Calculated properties

| Crystal | Symmetry | System | Method | Phonon-limited electrical resistivity at 300 K (r2SCAN, including any spin-orbit correction) [μΩ·cm] | Electronic mean free path ℓ at T = 300 K from r²SCAN, with any spin–orbit coupling correction included [nm] |
|---|---|---|---|---|---|
| NaSr2C6S2 | R3m | spin-orbit: if heavy | phonons alone in r2SCAN, at 300 K | 11.75 | 27.9 |